{"formula": "UFeAs", "sg": "C2/m, #12", "xc": "r2SCAN meta-GGA", "density of states at the Fermi level with spin-orbit coupling [per eV per atom]": 0.21}